Cs3CrO4F (#140) / r2SCAN / ΔE for O2 release 6.31 eV per molecule / first-step weight loss due to O2 release 2.5 %